Simulation summary

* Os4Au5 (space group I4/mmm): PET-OMat-S (machine-learned potential) unit cell volume 294.1 Å³, number of atoms in the cell 18
* cubic neptunium monotelluride (space group Fm-3m, no. 225): HSE06 unit cell volume (Z = 4) 242.0 Å³, volume per atom 30.25 Å³
* orthorhombic ZnPtTi (space group Cmcm, no. 63): r2SCAN+D3(BJ)+SOC unit cell volume (Z = 4) 180.6 Å³
* TiPd3 (space group I4/mmm): OFR2 unit cell volume 116.9 Å³, number of formula units Z 2
* tetragonal Ta2HfSi2 (space group P4/mbm, no. 127): SCAN+rVV10 unit cell volume (Z = 2) 159.3 Å³
* monoclinic CuYCs2I6 (space group C2/m, no. 12): r2SCAN+rVV10 unit cell volume (20 atoms) 814.2 Å³
* La4MnFe3Si4 (space group P-4m2): PBEsol unit cell volume (12 atoms) 231.3 Å³
* Ca2MgSe3 (space group Cc): r2SCAN unit cell volume 767.6 Å³, number of atoms in the cell 24
* zinc-blende gallium(III) phosphide: r2SCAN unit cell volume 164.5 Å³, number of formula units Z 4
* cubic ZnPd2Ni (space group Fm-3m, no. 225): PBEsol unit cell volume (Z = 4) 209.9 Å³
* rhombohedral Al4CuPt2 (space group R-3m, no. 166): PBEsol unit cell volume (hexagonal axes) 316.2 Å³, number of atoms in the cell 21, volume per atom 15.06 Å³
* tetragonal In2YEu (space group P4/mmm, no. 123): r2SCAN unit cell volume (Z = 1) 113.4 Å³